| Formula | Symmetry | Theory | Net moment with spins free to turn [μB per formula unit] |
|---|---|---|---|
| trigonal RhScFeMnO6 | P3m1, no. 156 | r2SCAN+U, by a search for non-collinear orders | 0.33 |